[r2SCAN meta-GGA] Ba2RuO6H (Cm, no. 8): cell volume = 285.4 Å³, number of formula units Z = 2
[PET-MAD-S 1.6 (machine-learned potential)] InAuLaSr (F-43m, no. 216): cell volume (Z = 4) = 462.9 Å³
[CHGNet 0.3.0 (machine-learned potential)] CoCO3 (R-3c, no. 167): cell volume (hexagonal axes, Z = 6) = 291.2 Å³
[DFT (PBE)] Al4Ru3Ti7 (P4mm, no. 99): cell volume = 219.6 Å³, number of formula units Z = 1, volume per atom = 15.68 Å³
[rev-vdW-DF2] ZnMgPb3Te5 (R3m, no. 160): cell volume (hexagonal axes) = 952.9 Å³, number of formula units Z = 3, volume per atom = 31.76 Å³
[r2SCAN meta-GGA] AlAg3Pd12 (P4/mmm, no. 123): cell volume = 243.2 Å³, number of formula units Z = 1
[r2SCAN meta-GGA] LiBC (P6_3/mmc, no. 194): cell volume = 45.50 Å³, number of formula units Z = 2
[r2SCAN meta-GGA] NbTa2Ti4Al3O20 (Cm, no. 8): cell volume (Z = 2) = 621.6 Å³
[DFT (PBE)] CsGaCl4 (P4/nbm): cell volume = 606.2 Å³, number of formula units Z = 2
[r²SCAN+U] Cu2MoO4 (R-3): cell volume (hexagonal axes, 126 atoms) = 1841 Å³
[r²SCAN+D3(BJ)] ReMo3Se8 (P-6m2): cell volume (12 atoms) = 245.0 Å³
[PET-OMAD-S (machine-learned potential)] Sn2CaSe3 (P-3m1, no. 164): cell volume = 158.2 Å³, number of formula units Z = 1
[r2SCAN meta-GGA] Ag3CuSi2S2Se4 (P1, no. 1): cell volume = 267.4 Å³, number of atoms in the cell = 12
[DFT (PBEsol)] GaHg2CuSe4 (Aem2, no. 39): cell volume = 802.0 Å³, number of formula units Z = 4
[r²SCAN+rVV10] Rh4Pt3Se13 (P1, no. 1): cell volume = 802.4 Å³, number of formula units Z = 2, volume per atom = 20.06 Å³
[r²SCAN+U] Cr6O11 (P-1, no. 2): cell volume = 327.8 Å³, number of formula units Z = 2
[DFT (PBEsol)] AgSe (C2/c, no. 15): cell volume = 170.4 Å³, number of atoms in the cell = 8
[DFT (PBE)] AlGaIn2Sb4 (P-4m2, no. 115): cell volume (8 atoms) = 265.8 Å³
[r²SCAN+SOC] Y4Ge2N (I4/mmm, no. 139): cell volume (14 atoms) = 319.5 Å³
[r²SCAN+SOC] Pb3Sn3C4Ge2 (Cm, no. 8): cell volume (24 atoms) = 502.9 Å³
[DFT (PBEsol)] Sn2Au7Rb3Cs (R3m, no. 160): cell volume (hexagonal axes, 39 atoms) = 1169 Å³
[r²SCAN+rVV10] spinel CdDy2S4: cell volume = 1401 Å³, number of formula units Z = 8
[rev-vdW-DF2] VFeN2Cl2 (P-6m2, no. 187): cell volume (6 atoms) = 91.77 Å³, volume per atom = 15.30 Å³
[r²SCAN+rVV10] Sn3Br2Cl4 (Amm2, no. 38): cell volume = 500.9 Å³, number of formula units Z = 2